Computed values

| formula | symmetry | case | theory | remark | result |
|---|---|---|---|---|---|
| ZrTe3 | P21/m | (10-1) surface, ending in Te over 2 Te | r2SCAN+rVV10 | - | WF 4.64 eV |
| Sm3GaC (samarium gallium carbide) | Pm-3m | holes | r2SCAN with spin–orbit coupling | The undoped crystal's own electrons and holes change the coefficient by 10 μV/K or more up to 10²⁰ per cm³ at 300 K, up to 10²¹ at 600 K and up to 10²¹ at 900 K, and the second set's often at heavier doping and lower temperature too. Those values hang on the overlap, and on giving electrons and holes the same relaxation time. r2SCAN can close a real gap | S at carrier concentration 1e+18 cm⁻³ and T = 900 K 26 uV/K; S at carrier concentration 1e+19 cm⁻³ and T = 900 K 27 uV/K; S at carrier concentration 1e+20 cm⁻³ and T = 900 K 33 uV/K; S at carrier concentration 1e+21 cm⁻³ and T = 900 K 77 uV/K |
| Ti6Sn2O | I4/mmm | - | r²SCAN | - | shear elastic modulus 55 GPa; elastic modulus (E) 145 GPa |
| BaAg2GaTe4 (barium silver gallium telluride) | I-42m | - | r2SCAN+rVV10 | - | CIE 1976 lightness 60; a* coordinate in CIELAB color space -1; CIE 1976 b* coordinate -7; CIE 1976 a,b chroma 7 |
| NaV2O4 (sodium vanadium oxide) | C2/c | - | LAK | - | compressional wave velocity vp 6.39 km s⁻¹; transverse sound velocity vt 3.69 km s⁻¹; Debye temperature 490 K |
| CsNa2RhCl6 (cesium sodium rhodium chloride) | R-3 | at p = 8 GPa | MN12-SX | - | calculated Eg^dir 4.357 eV |
| Ba2ZrS4 (barium zirconium sulfide) | Pnma | - | r2SCAN+rVV10 | - | calculated bandgap 2.71 eV |
| MgLi2TiS4 (magnesium lithium titanium sulfide) | I-42m | - | r2SCAN-L | - | mean atomic volume 20.9 Å^3/atom |